Calculated properties

Mg7ZnO8 in R-3m | DFT (PBEsol) | unit cell volume (hexagonal axes, 48 atoms): 450.3 Å³ | volume per atom: 9.382 Å³
CdMgO2 in R-3m, rhombohedral | PBEsol+D3(BJ) | unit cell volume (hexagonal axes): 131.1 Å³ | number of formula units Z: 3